{"formula": "C12H10CdN2O8", "sg": "P2/c", "xc": "r²SCAN+rVV10", "average Bader volume of N [Å³]": 8.9, "average Bader volume of H [Å³]": 3.9, "average Bader volume of Cd [Å³]": 16.5, "average Bader volume of C [Å³]": 8.6, "average Bader volume of O [Å³]": 17.0}
{"formula": "Zr6Co5Ni", "sg": "Immm", "xc": "r2SCAN", "average Bader volume of Zr [Å³]": 14.5, "average Bader volume of Co [Å³]": 18.6, "average Bader volume of Ni [Å³]": 18.3}
{"formula": "Tl2Pb(SeO4)2", "sg": "R-3m", "xc": "r²SCAN+rVV10", "average Bader volume of Tl [Å³]": 25.4, "average Bader volume of Pb [Å³]": 21.1, "average Bader volume of Se [Å³]": 8.2, "average Bader volume of O [Å³]": 14.9}
{"formula": "Sc2NiIrIn4", "sg": "Amm2", "xc": "r2SCAN", "average Bader volume of Sc [Å³]": 12.6, "average Bader volume of Ni [Å³]": 18.0, "average Bader volume of Ir [Å³]": 26.2, "average Bader volume of In [Å³]": 22.1}